Crystal  Space group  System  expt.  Functional  Remark  Result
AlMn4CuSe8  F-43m, No. 216  -  -  r2SCAN meta-GGA  -  ΔE_hull 24 meV per atom; cohesive energy (E_coh) 3.66 eV/atom; DOS at EF 0.39 per eV per atom; bare electronic specific heat coefficient γ 12.9 mJ/(mol K²); crystallographic density Dx 5.25 g/cm3
melt-quenched amorphous SiAlON (26.3 at.% Si, 12.9 at.% Al, 38.3 at.% O and 22.5 at.% N)  -  -  -  r2SCAN+rVV10  a learned potential made the glass  vibrational entropy S_vib at room temperature 1.46 k_B per atom; zero-point energy per atom 103 meV per atom
Ta2VSiC4  P3m1  -  -  PBEsol+DMFT  -  γ 11.800 mJ/(mol K²)
Ga7Cu4La3  C2/m, No. 12  -  -  r2SCAN meta-GGA  -  ΔE_hull 93 meV per atom; cohesive energy (E_coh) 3.86 eV/atom; DOS at EF 0.47 per eV per atom; bare electronic specific heat coefficient γ 15.4 mJ/(mol K²); crystallographic density Dx 7.26 g/cm3
Al2ZrB6  R-3m, No. 166  -  -  r2SCAN meta-GGA  -  average linear thermal expansion coefficient at room temperature 9.852 ×10⁻⁶ K⁻¹; Grüneisen γ(300 K) 1.950; heat capacity Cp at room temperature 150.93 J/(mol K); entropy (298.15 K) 125.28 J/(mol K)
Ti2CuAl3  R-3m  +2.25% biaxial strain in the (11-20) plane  -  PBEsol+DMFT  -  γ 18.816 mJ/(mol K²)
Bi3OTe3  P63/m, No. 176  -  -  r2SCAN+rVV10, harmonic, at constant volume  -  isochoric heat capacity at 298 K from r2SCAN harmonic lattice dynamics 167.3 J/(mol K)
CuPdMgSi  F-43m, No. 216  -  -  r2SCAN meta-GGA  -  ΔE_hull 117 meV per atom; cohesive energy (E_coh) 3.93 eV/atom; DOS at EF 0.25 per eV per atom; bare electronic specific heat coefficient γ 2.32 mJ/(mol K²); crystallographic density Dx 6.68 g/cm3
NaCuAl2Te4  I-42m  element: Cu  -  r2SCAN+rVV10, harmonic, at constant volume  -  isochoric heat capacity at 298 K from r2SCAN harmonic lattice dynamics 187.2 J/(mol K)
NiCuCo2P2  P-4m2, No. 115  -  -  PBEsol+DMFT  -  γ 9.624 mJ/(mol K²)
rock-salt TiN  -  -  linear thermal expansion coefficient 9.35 10⁻⁶/K (298 to 1373 K), heat capacity 37.1 J/(mol K) (B1, 298.15 K), standard entropy 30.3 J/(mol K) (cubic, 298 K)  PET-OMAD-S (machine-learned potential)  -  average linear thermal expansion coefficient at room temperature 5.709 ×10⁻⁶ K⁻¹; Grüneisen γ(300 K) 1.477; heat capacity Cp at room temperature 36.92 J/(mol K); entropy (298.15 K) 30.80 J/(mol K)
BiLa3Te2  Immm, No. 71  -  -  r2SCAN+rVV10  -  ΔE_hull 0.0 meV per atom; cohesive energy (E_coh) 5.05 eV/atom; DOS at EF 0.55 per eV per atom; bare electronic specific heat coefficient γ 7.80 mJ/(mol K²); crystallographic density Dx 7.04 g/cm3; heat of formation with spin-orbit effects included -1.669 eV/atom
Ga3IrBa2  P63/mmc, No. 194  -  -  r2SCAN meta-GGA  -  ΔE_hull 60 meV per atom; cohesive energy (E_coh) 3.80 eV/atom; DOS at EF 0.62 per eV per atom; bare electronic specific heat coefficient γ 8.70 mJ/(mol K²); crystallographic density Dx 7.69 g/cm3; heat of formation with spin-orbit effects included -0.517 eV/atom
YLa2SbO7  Imma, No. 74  -  -  r2SCAN meta-GGA  -  vibrational contribution to the entropy at 50 K 19 J/(mol K); vibrational contribution to the entropy at 100 K 65 J/(mol K); vibrational contribution to the entropy at 200 K 162 J/(mol K); vibrational contribution to the entropy at 298 K 242 J/(mol K); vibrational contribution to the entropy at 600 K 411 J/(mol K); vibrational contribution to the entropy at 1000 K 547 J/(mol K)
Ti2MnBa3O9  P63mc, No. 186  -  -  r2SCAN+U  -  molar heat capacity at constant volume at 50 K 48 J/(mol K); molar heat capacity at constant volume at 100 K 128 J/(mol K); molar heat capacity at constant volume at 200 K 242 J/(mol K); molar heat capacity at constant volume at 298 K 298 J/(mol K); molar heat capacity at constant volume at 600 K 351 J/(mol K); molar heat capacity at constant volume at 1000 K 366 J/(mol K)
GaPtZr4  I422, No. 97  -  -  r2SCAN meta-GGA  -  ΔE_hull 24 meV per atom; cohesive energy (E_coh) 5.87 eV/atom; DOS at EF 0.90 per eV per atom; bare electronic specific heat coefficient γ 12.78 mJ/(mol K²); crystallographic density Dx 8.60 g/cm3; heat of formation with spin-orbit effects included -0.657 eV/atom